DFT results

Within r2SCAN+rVV10, CsLi2TaSe4 (cesium lithium tantalum selenide) (No. 40) is found to have a ΔE_hull of 10 meV atom⁻¹, an E_coh of 4.16 eV atom⁻¹, a mass density of 4.39 g/cm3 and an energy of formation including the spin-orbit interaction of -1.259 eV atom⁻¹.

K4SnBr6 (potassium tin bromide) (No. 167) was studied in r2SCAN+rVV10, where its ΔE_hull equals 15 meV atom⁻¹, its E_coh equals 3.12 eV atom⁻¹, its mass density equals 3.36 g/cm3 and its energy of formation including the spin-orbit interaction equals -1.655 eV atom⁻¹.

Within r2SCAN+rVV10, C20H18N4O12S2 (No. 2) is found to have a ΔE_hull of 194 meV atom⁻¹, an E_coh of 5.04 eV atom⁻¹ and a mass density of 1.76 g/cm3.

Ba2Gd(BO3)2Cl (No. 11) was studied in DFT-r2SCAN, where its ΔE_hull equals 0.0 meV atom⁻¹, its E_coh equals 6.40 eV atom⁻¹ and its mass density equals 4.96 g/cm3.

FrTaF6 (francium tantalum fluoride) (No. 148) was studied in DFT-r2SCAN, where its ΔE_hull equals 0.0 meV atom⁻¹, its mass density equals 5.63 g/cm3 and its energy of formation including the spin-orbit interaction equals -3.513 eV atom⁻¹.

Cs2PaI6 (Fm-3m) was studied in r2SCAN+rVV10, where its ΔE_hull equals 0.0 meV atom⁻¹, its E_coh equals 3.42 eV atom⁻¹, its mass density equals 4.99 g/cm3 and its energy of formation including the spin-orbit interaction equals -1.502 eV atom⁻¹.

CsKSiTeSe2 (P-1) was studied in r2SCAN+rVV10, where its ΔE_hull equals 21 meV atom⁻¹, its E_coh equals 3.43 eV atom⁻¹, its mass density equals 3.78 g/cm3 and its energy of formation including the spin-orbit interaction equals -1.025 eV atom⁻¹.

Within DFT-r2SCAN, KZrSnF7 (potassium zirconium tin fluoride) (No. 53) is found to have a ΔE_hull of 0.0 meV atom⁻¹, an E_coh of 5.01 eV atom⁻¹, a mass density of 4.11 g/cm3 and an energy of formation including the spin-orbit interaction of -3.414 eV atom⁻¹.